DFT results

## Mn₄ZnAlC₂ (#187)
r2SCAN results
dNN(Mn–C): 1.97 Å
dNN(Mn–Al): 2.68 Å
dNN(Mn–Zn): 2.69 Å

## BaGeB2Se6 (P1)
r2SCAN results
frequency of the strongest Raman-active phonon: 217 cm⁻¹
Raman peak area percent (strongest line): 27
Raman scattering efficiency of the most intense mode: 3000 ×10⁻⁹ per cm per sr
total Raman efficiency S_tot: 11000 ×10⁻⁹ per cm per sr
average high-frequency dielectric constant ε∞: 6.81